At the HSE06+D3(BJ) level, triclinic ScSeCl7 (P1, #1) (fixed AlSeCl7 cell) shows a calculated minimum direct band gap of 4.178 eV.
At the B3PW91 level, orthorhombic Zr3N2O3 (Cmcm, #63) shows a calculated minimum direct band gap of 4.541 eV.